According to DFT (r2SCAN), Sr<sub>2</sub>InVO<sub>6</sub> (Fm-3m, cubic) has a nearest neighbours (V–O) of 1.87 Å, a nearest neighbours (In–O) of 2.11 Å and a nearest neighbours (Sr–O) of 2.82 Å.